Computed values

According to HSE06 hybrid DFT, rhombohedral Bi7O24SbSi6 in #146 has a cell volume (hexagonal axes) of 1668 Å³ and a number of atoms in the cell of 114.